DFT results

Nb3NiSi2 in Pnma, compare: mixture by BEEF-vdW against the same mixture relaxed again => energy in BEEF-vdW above the mixture of its competing phases 2 meV per atom